DFT results

According to r2SCAN+rVV10, monoclinic CaGeAs [#14] has a unit cell volume of 290.2 Å³ and a number of atoms in the cell of 12.
At the DFT (r2SCAN) level, monoclinic AuAlSe2 [#13] shows a unit-cell volume of 176.2 Å³ and a number of formula units Z of 2.
According to r2SCAN+rVV10, rhombohedral Li3PCl6 [#146] has a cell volume (hexagonal axes, Z = 3) of 798.0 Å³.
According to GFN1-xTB (tight binding), orthorhombic ordered Ge0.2Si0.8 [#74] has a volume of the unit cell of 447.4 Å³ and a number of atoms in the cell of 20.
According to r2SCAN+rVV10, Y2SnSe5 [C2/m] has a unit cell volume (16 atoms) of 388.0 Å³.
At the hybrid DFT (HSE06) level, orthorhombic Y4CuTe3 [#65] shows a unit-cell volume of 446.1 Å³ and a number of formula units Z of 2.
According to AM05, tetragonal CaZrPt2 [#123] has a volume of the unit cell (4 atoms) of 79.42 Å³.
At the DFT (PBE) level, MoSi2-type AlAu2 shows a unit cell volume of 100.9 Å³ and a number of atoms in the cell of 6.
According to PET-OMat-S (machine-learned potential), B20 RhSi [P213] has a unit-cell volume of 105.0 Å³ and a number of formula units Z of 4.
According to DFT (r2SCAN), Heusler Cu2HfAl [Fm-3m] has a cell volume of 233.8 Å³, a number of atoms in the cell of 16 and a volume per atom of 14.61 Å³.
At the r2SCAN+SOC level, rhombohedral Ta2Au2C [#166] shows a volume of the unit cell (hexagonal axes, Z = 3) of 229.5 Å³.
According to rev-vdW-DF2, monoclinic TaMoReSe6 [#8] has a volume of the conventional unit cell of 374.8 Å³ and a number of formula units Z of 2.
According to MACE-MPA-0 (machine-learned potential), Ti2PtAl3 [Cmmm] has a volume of the unit cell of 184.3 Å³ and a number of atoms in the cell of 12.
According to r2SCAN+rVV10, Rb3As [Fm-3m] has a cell volume V (Z = 4) of 584.8 Å³.
At the hybrid DFT (HSE06) level, FeNb2O6 [C2/m] shows a volume of the conventional unit cell of 223.5 Å³ and a number of formula units Z of 2.
At the DFT (PBEsol) level, full-Heusler NbFe2Ga shows a unit cell volume of 199.4 Å³, a number of formula units Z of 4 and a volume per atom of 12.46 Å³.
At the r2SCAN+D4 level, triclinic HS2O3Cl3 [#2] shows a unit cell volume (Z = 2) of 345.1 Å³ and a volume per atom of 19.17 Å³.
According to PET-OMAD-S (machine-learned potential), monoclinic Cu4Si2Se5S [#8] has a conventional cell volume of 471.6 Å³, a number of formula units Z of 2 and a volume per atom of 19.65 Å³.
According to DFT (LDA), trigonal GaB2N2As [#156] has a volume of the unit cell of 60.77 Å³ and a number of atoms in the cell of 6.
According to hybrid DFT (HSE06), hexagonal AgMg5 [#189] has a unit cell volume (6 atoms) of 125.8 Å³.
At the MACE-MPA-0 (machine-learned potential) level, tetragonal LaCrCl2F4 [#139] shows a unit-cell volume of 382.2 Å³ and a number of formula units Z of 2.
According to MACE-MPA-0 (machine-learned potential), B20 cobalt monosilicide has a cell volume (Z = 4) of 85.91 Å³.
According to DFT (PBE), rock-salt ScN [Fm-3m] has a unit cell volume (Z = 4) of 92.22 Å³.
According to DFT (PBEsol), Hf4CdB6Bi [P3m1] has a unit-cell volume of 158.9 Å³ and a number of atoms in the cell of 12.